Simulation summary

1. Zn₂HgCd₃Te₆ (P3m1, no. 156): r2SCAN average electron effective mass 0.07 mₑ
2. Rh2PtGe (Cmcm): r2SCAN resistivity–mean free path product along the worst axis 22.5 ×10⁻¹⁶ Ω m², spin polarization of the current 11 %